Calculated properties

Task: estimate the HSE result for monoclinic (NO2)RhF6 (space group P2/m, no. 10).
Answer: calculated least direct gap 2.07 eV

Task: estimate the r2SCAN+rVV10 result for monoclinic Ba2CaAl2Sb4 (space group C2/m, no. 12).
Answer: calculated least direct gap 0.18 eV and calculated band gap with spin-orbit coupling 0.13 eV

Q: What does HSE give for monoclinic In2Se5 (space group C2/m, no. 12)?
A: The calculated least direct gap is 1.77 eV.

Q: What does HSE give for monoclinic TlNF (space group P2_1/c, no. 14)?
A: The calculated least direct gap is 4.38 eV, the calculated band gap with spin-orbit coupling is 4.19 eV and the calculated least direct gap with spin-orbit coupling is 4.27 eV.

Q: What does r2SCAN+rVV10 give for triclinic ordered Sb2Se2.625S0.375 (space group P-1, no. 2)?
A: The calculated least direct gap is 1.22 eV and the calculated band gap with spin-orbit coupling is 1.08 eV.

Task: estimate the r2SCAN+rVV10 result for triclinic C14H10N4O3 (space group P-1, no. 2).
Answer: calculated least direct gap 1.74 eV

Task: estimate the HSE result for IrBr3Cl (space group Cc).
Answer: calculated least direct gap 0.75 eV

Task: estimate the HSEsol result for verbeekite (PdSe2).
Answer: calculated least direct gap 0.75 eV, density 7.26 g/cm³ and energy above competing phases 8 meV/atom
As measured, PdSe2 (distorted pyrite-type orthorhombic, Pbca) has a density of 6.77 g/cm³.